Compound & Symmetry & Functional & Result \\
\hline
AgCuLa$_2$Sb$_4$ & P-4m2, no. 115 & r2SCAN meta-GGA & unit-cell volume 208.4 Å³; number of formula units Z 1; volume per atom 26.05 Å³ \\
CaLa2IrO6 & P21/c & r2SCAN meta-GGA & unit-cell volume (20 atoms) 274.8 Å³; volume per atom 13.74 Å³ \\